First-principles data

- AlInZr6 [P4/mmm]: r2SCAN meta-GGA density of states at the Fermi level 0.69 per eV per atom
- ZnBa2SbP [P2_1/m]: r2SCAN+rVV10 shear modulus G 18.3 GPa, tensile modulus 46.6 GPa, Poisson's ratio 0.27, ρ 4.87 g/cm^3, bulk modulus 32.7 GPa, universal anisotropic index 0.74
- NbP2Se6 [P1]: r2SCAN+rVV10 net magnetisation M of the isolated layer 1 μB per formula unit, monolayer thickness t (top to bottom atomic plane) 3.45 Å, interlayer spacing in the crystal 6.56 Å, shortest distance between atoms in adjacent layers 3.77 Å
- Au2CsF7 [C2/c]: r2SCAN meta-GGA main component Vzz of the EFG tensor at Cs -2.01 ×10²¹ V/m², Cs quadrupolar asymmetry parameter ηQ 0.78, size of the Cs NMR quadrupolar coupling CQ 0.167 MHz, maximum cesium nuclear quadrupole resonance (NQR) frequency 0.033 MHz
- Ru5Nb2Ta [Pbam]: r2SCAN meta-GGA partial DOS of Ta 5d states at EF per eV and Ta atom 0.17, partial DOS of Nb 4d states at EF per eV and Nb atom 0.22, partial DOS of Ru 4d states at EF per eV and Ru atom 0.38
- Al2InP2As [P6_3mc], (10-10) surface plane, film thickness 6.9 Å: HSE06 hybrid DFT computed lowest direct bandgap 1.841 eV
- Sn2AlAu5 [C2/m]: r2SCAN meta-GGA ρλ product along the least favorable axis 16.2 ×10⁻¹⁶ Ω m²
- IrVTi2 [Ama2], (1 1 1) surface plane, top layer TiV, then 2 Ti and, on the other side, top layer TiV, then 2 Ir: r2SCAN meta-GGA average surface energy 2.46 J/m^2, average isotropic surface stress (positive = tensile) 0.4 N/m
- bandylite (CuBO4H4Cl): r2SCAN+U O 2p electron count per atom (filled states) 5.0, O 2p-band center vs. VBM (occupied states) -4.17 eV, Cl 3p electron count per atom (filled states) 5.7, Cl 3p-band center vs. VBM (occupied states) -1.06 eV
- Ga3InSb3As [Pmm2], under uniaxial strain of -0.75% in the [100] direction: GGA-PBEsol E(ε) − E(0) 0.385 meV atom⁻¹, uniaxial normal stress (compression negative) -0.581 GPa
- In5CoGd [P4/mmm]: r2SCAN meta-GGA maximum local spin magnetic moment μ_spin within a sphere 7.18 μB
- SnTh2GeTe2 [Pmm2]: r2SCAN meta-GGA shear modulus G 44 GPa, tensile modulus 112 GPa